DFT results

| Crystal | Symmetry | Case | Functional | Remark | Result |
|---|---|---|---|---|---|
| TaNb$_3$V$_4$O$_{20}$ | Pm | holes | HSE06 + SOC | - | max. power factor/τ (T = 300 K) 12 ×10¹⁰ W/(m K² s); max. power factor/τ (T = 600 K) 19 ×10¹⁰ W/(m K² s); max. power factor/τ (T = 900 K) 24 ×10¹⁰ W/(m K² s) |
| C6H8CaN2O8S2 | P-1 | - | r2SCAN+rVV10 | - | per-atom electron population of the occupied H(1s) states 0.4; H 1s-band center vs. VBM (occupied states) -7.04 eV; per-atom electron population of the occupied S(3p) states 3.7; S 3p-band center vs. VBM (occupied states) -3.23 eV |
| GeSi$_7$ | Pmn2$_1$ | - | GFN1-xTB (tight binding) | - | calculated max. energy gap near E$_F$ 0.479 eV; calculated E$_{LUMO}$ − E$_{HOMO}$ 0.479 eV |
| La$_2$YAu | Imm2 | - | r²SCAN | - | average volume per atom 31.2 Å^3/atom |
| ThZn$_3$Ga | I4mm | - | r²SCAN | - | optical dielectric constant (real part, 633 nm) -0.80; absorptive part ε$_2$ of the complex permittivity for 633 nm light 27 |
| ErMg(111)/La$_2$SiO$_5$(010) junction | - | - | r2SCAN+rVV10 | - | minimum distance across the interface d$_{min}$ 2.16 angstrom; interface dipole (ID) 0.77 eV |
| vanadium diselenide (VSe$_2$) | R$\bar{3}$m | on the lattice of TaSe2 | r2SCAN+D3(BJ) | - | net magnetization 0.35 μ_B/atom |
| Ca2MnWO6 | P21/c | Nb substituting for W, 1 in 4 | PBEsol | not the ground state | M$_{tot}$ per cell 19 Bohr magnetons; maximum spin magnetic moment on a single atom 3.928 Bohr magnetons |
| Ba$_4$Mn$_2$O$_7$ | Cmce | - | r2SCAN+U | - | per-atom electron population of the occupied Ba(5p) states 5.8; Ba 5p-band center vs. VBM (occupied states) -11.20 eV; per-atom electron population of the occupied Mn(3d) states 5.0; Mn 3d-band center vs. VBM (occupied states) -3.31 eV; per-atom electron population of the occupied O(2p) states 5.3; O 2p-band center vs. VBM (occupied states) -2.07 eV |
| Ta$_2$Nb$_3$Hg | Cmmm | - | PBEsol | - | lowest q = 0 optical phonon frequency ν$_{opt}$ (minus sign if imaginary) 75.91 1/cm |
| BaMgIn$_6$ | P4/mmm | - | r²SCAN | - | imaginary part of the interband dielectric function at 0.5 eV 100; imaginary part of the interband dielectric function at 0.75 eV 45; imaginary part of the interband dielectric function at 1 eV 31; imaginary part of the interband dielectric function at 1.25 eV 27; imaginary part of the interband dielectric function at 1.5 eV 27; imaginary part of the interband dielectric function at 2 eV 24 |
| C$_{14}$H$_{10}$N$_4$O$_6$Zn | P$\bar{1}$ | - | r2SCAN + SOC | - | SOC-induced valence-band spin splitting 0.00 meV; valence-band spin-splitting constant 0.00 eV Å; conduction-band spin splitting 0.00 meV; conduction band spin splitting parameter α$_c$ 0.00 eV Å |
| CaCrP$_2$O$_7$ | P$\bar{1}$ | - | r2SCAN+U | - | critical temperature for antiferromagnetic order 4.1 K; T$_{MFA}$ 85 K; T$_{CW}$ -80 K; magnon band width 4.1 meV; maximum magnon velocity 1.5 km s⁻¹; lowest magnon velocity 0.67 km s⁻¹ |
| Sr$_4$Sn$_2$N | I4$_1$/amd | - | r²SCAN | - | Fermi-level density of states g(E$_F$) in the presence of SOC 0.37 per eV per atom |
| La$_2$OSBr$_2$ | Pmc2$_1$ | - | r2SCAN+rVV10 | - | distance between the nearest lanthanum and oxygen atoms 2.40 angstrom; distance between the nearest lanthanum and sulfur atoms 2.84 angstrom; distance between the nearest lanthanum and bromine atoms 2.95 angstrom |
| YNb3S6 | P63/mcm | - | r2SCAN + SOC | The undoped crystal's own electrons and holes change the coefficient by 10 μV/K or more up to 10¹⁸ per cm³ at 600 K and up to 10¹⁹ at 900 K, and the second set's often at heavier doping and lower temperature too. Those values hang on the gap, and on giving electrons and holes the same relaxation time. r2SCAN usually makes a gap too narrow. HSE06 gives these bands a gap of 0.85 eV | intrinsic electrical conductivity in the a direction divided by the relaxation time at 300 K 6.9e-05 ×10¹⁸ per Ω m s; intrinsic electrical conductivity in the a direction divided by the relaxation time at 600 K 0.029 ×10¹⁸ per Ω m s; intrinsic electrical conductivity in the a direction divided by the relaxation time at 900 K 0.29 ×10¹⁸ per Ω m s; undoped electrical conductivity over relaxation time along the c axis at 300 K 0.00010 ×10¹⁸ per Ω m s; undoped electrical conductivity over relaxation time along the c axis at 600 K 0.040 ×10¹⁸ per Ω m s; undoped electrical conductivity over relaxation time along the c axis at 900 K 0.35 ×10¹⁸ per Ω m s |